| Crystal | Symmetry | Theory | Result |
|---|---|---|---|
| Sr2FeO3I | I4mm, tetragonal | r²SCAN+U+rVV10 | volume of the conventional unit cell (14 atoms) 271.7 Å³ |
| C12H12CuN4O4 | C2/c, monoclinic | r²SCAN+rVV10 | conventional cell volume (Z = 4) 1234 Å³ |
| orthorhombic Ga2Se3 | - | DFT (r2SCAN) | unit-cell volume (10 atoms) 253.1 Å³; volume per atom 25.31 Å³ |
| scheelite-type TbCrO4 | - | r²SCAN+U | unit-cell volume (24 atoms) 283.7 Å³ |
| intermetallic TmHgPb | P-62m, hexagonal | DFT (r2SCAN) | unit-cell volume 231.8 Å³; number of formula units Z 3; volume per atom 25.75 Å³ |
| intermetallic LuNiSn4 | Cmmm, orthorhombic | DFT (r2SCAN) | volume of the conventional unit cell 542.6 Å³; number of formula units Z 4 |
| Al6N5P | Cm | PET-OMat-S (machine-learned potential) | volume of the unit cell (24 atoms) 288.3 Å³ |
| indium gallium aluminum nitride (InGa4AlN6) | P3m1, trigonal | DFT (PBEsol) | unit cell volume (Z = 1) 142.3 Å³ |
| Y5Co2Pd | I4/mcm | DFT (r2SCAN) | unit cell volume 752.6 Å³; number of atoms in the cell 32 |
| magnesium tin oxide (MgSnO2) | Imma, orthorhombic | HSE06+D3 | unit cell volume 262.5 Å³; number of formula units Z 4; volume per atom 16.41 Å³ |
| iron copper antimonide (FeCuSb2) | P-3m1, trigonal | DFT (r2SCAN) | unit cell volume 77.28 Å³; number of atoms in the cell 4 |
| intermetallic NbPt2Cu | P4/mmm, tetragonal | SOGGA | volume of the unit cell 58.27 Å³; number of atoms in the cell 4 |
| ordered MoS1.5Se0.5 | P3m1, trigonal | PBE+D3(BJ) | volume of the conventional unit cell 107.0 Å³; number of atoms in the cell 6 |
| In3GaP3As | Amm2, orthorhombic | DFT (PBEsol) | cell volume 394.3 Å³; number of formula units Z 2 |
| mercury molybdenum nitride (HgMoN2) | P63mc, hexagonal | DFT (PBEsol) | volume of the unit cell (Z = 2) 97.89 Å³ |
| ordered Hg0.4Zn0.6S0.8Se0.2 | Imm2, orthorhombic | r²SCAN+rVV10 | cell volume V 445.0 Å³; number of atoms in the cell 20 |
| Ba2LaNbO6 | I4/m | r²SCAN+D3(BJ)-ATM | volume of the unit cell (Z = 2) 321.3 Å³; volume per atom 16.06 Å³ |
| K2Ni3Si5O14 | P-1 | PBE+U | unit-cell volume (Z = 1) 290.9 Å³; volume per atom 12.12 Å³ |
| tantalum germanide (Ta3Ge2) | P4/mbm, tetragonal | DFT (r2SCAN) | cell volume V 164.8 Å³; number of atoms in the cell 10 |
| indium gallium phosphide (InGaP2) | P3m1, trigonal | DFT (PBE) | conventional cell volume 95.72 Å³; number of formula units Z 1 |
| InAl3P3Sb | R3m | DFT (r2SCAN) | cell volume (hexagonal axes) 572.9 Å³; number of formula units Z 3 |
| protactinium beryllium germanide (PaBeGe) | I41md, tetragonal | DFT (r2SCAN) | volume of the conventional unit cell 214.6 Å³; number of atoms in the cell 12; volume per atom 17.88 Å³ |
| NaLaTiNbO6 | F-43m, cubic | SevenNet-0 (machine-learned potential) | volume of the conventional unit cell 503.7 Å³; number of atoms in the cell 40 |
| Ta3Mo2C5 | Immm | PET-MAD-S 1.6 (machine-learned potential) | unit cell volume 216.1 Å³; number of atoms in the cell 20; volume per atom 10.80 Å³ |
| Ac2BiO3Br3 | C2/m, monoclinic | DFT (r2SCAN) | unit cell volume 833.4 Å³; number of atoms in the cell 36 |
| cesium iron oxide (Cs3FeO4) | I4/mmm, tetragonal | PET-OMat-S (machine-learned potential) | cell volume 387.1 Å³; number of atoms in the cell 16; volume per atom 24.19 Å³ |
| Ga5P4As | Cm, monoclinic | DFT (PBE) | unit cell volume 428.1 Å³; number of formula units Z 2; volume per atom 21.41 Å³ |
| Li3Zr6Cl11 | P-3m1 | DFT (r2SCAN) | unit cell volume 420.0 Å³; number of formula units Z 1; volume per atom 21.00 Å³ |
| intermetallic HfZrZn6 | I4mm, tetragonal | PET-OMat-S (machine-learned potential) | unit cell volume 266.3 Å³; number of formula units Z 2 |
| K2NiF4-type La2CoO4 | - | DFT (r2SCAN) | cell volume (14 atoms) 188.6 Å³ |
| MgSc2SiO6 | I4/m, tetragonal | hybrid DFT (HSE06) | volume of the unit cell 188.8 Å³; number of formula units Z 2 |
| silver copper bromide (Ag4CuBr5) | R3m, rhombohedral | DFT (r2SCAN) | unit cell volume (hexagonal axes, 30 atoms) 854.4 Å³ |